Pd6Pt3Sn (space group P21/m), Pt and Sn on each other's sites, charge: 0; r²SCAN; energy to exchange two nearby atoms: -0.82 eV
NbVP (space group Pnma), one niobium and one vanadium atom with their lattice sites swapped, charge: 0; r²SCAN; energy to exchange two nearby atoms: 1.09 eV
Gd6MoO12 (space group R-3), one gadolinium and one molybdenum atom with their lattice sites swapped, charge: 0; r²SCAN; energy to exchange two nearby atoms: 1.47 eV
shandite-type Ni3In2Se2, one indium and one nickel atom with their lattice sites swapped, charge: 0; r²SCAN (remark: ends as another defect, in which an exchanged atom lies far from the site that it was given); energy to exchange two nearby atoms: 2.95 eV
Mo5Ge3 (space group I4/mcm), one germanium and one molybdenum atom with their lattice sites swapped, charge: 0; r²SCAN; energy to exchange two nearby atoms: 2.14 eV
Sc4Sb3Te (space group Cmmm), one antimony and one tellurium atom with their lattice sites swapped, charge: 0; r²SCAN+rVV10; energy to exchange two nearby atoms: -0.01 eV
Er4Rh7Ge6 (space group Im-3m), one germanium and one rhodium atom with their lattice sites swapped, charge: 0; r²SCAN; energy to exchange two nearby atoms: 2.30 eV
LaPd5 (space group P6/mmm), one lanthanum and one palladium atom with their lattice sites swapped, charge: 0; r²SCAN; energy to exchange two nearby atoms: 2.66 eV
hexagonal ZnTiO3, one titanium and one zinc atom with their lattice sites swapped, charge: 0; r²SCAN; energy to exchange two nearby atoms: 0.99 eV
Nb8Mn (space group I4/mmm), one manganese and one niobium atom with their lattice sites swapped, charge: 0; r²SCAN; energy to exchange two nearby atoms: 0.00 eV
chalcopyrite AgInSe2 (space group I-42d), one silver and one indium atom with their lattice sites swapped, charge: 0; r²SCAN+rVV10; energy to exchange two nearby atoms: 1.05 eV